DFT results

Mn<sub>4</sub>WV<sub>3</sub> in Pmmm, No. 47; DFT-r2SCAN; calculated fundamental gap including spin–orbit effects: 0.00 eV
SnInAu<sub>3</sub> in P2<sub>1</sub>/m, No. 11; DFT-r2SCAN; number of electrons in occupied 5d states per Au atom: 9.7; normalized first moment of the occupied Au 5d projected density of states about E<sub>F</sub>: -4.66 eV; number of electrons in occupied 5s states per In atom: 1.4; normalized first moment of the occupied In 5s projected density of states about E<sub>F</sub>: -5.36 eV; number of electrons in occupied 5p states per In atom: 2.1; normalized first moment of the occupied In 5p projected density of states about E<sub>F</sub>: -3.77 eV
chalcopyrite GaCuS<sub>2</sub>; r²SCANh; a: 5.324 angstrom; unit cell dimension c: 10.495 angstrom [expt.: a = 5.36, c = 10.49 Å (chalcopyrite, 298 K)]
Au<sub>5</sub>RhSc<sub>6</sub> in Cmmm, No. 65; DFT-r2SCAN; density of states at the Fermi energy: 0.60 per eV per atom
Ca4HfPtO8 in P2/m; DSH; calculated VBM–CBM gap: 4.4 eV
AuGdO<sub>3</sub> in Pnma, No. 62; DFT-HSE06; calculated VBM–CBM gap: 2.7 eV
AlPdEr in Pnma, No. 62; DFT-r2SCAN; resistivity × MFP, worst axis: 26.2 ×10⁻¹⁶ Ω m²
BTe in Fmm2, No. 42; HSE06+BSE; binding energy of the first direct exciton: 0.256 eV; index of refraction n at a wavelength of 589 nm accounting for electron-hole attraction: 3.210